Compound	Space group	Functional	G-modulus [GPa]	Elastic modulus (E) [GPa]
Y6Al2N	Fm-3m	r²SCAN	45	109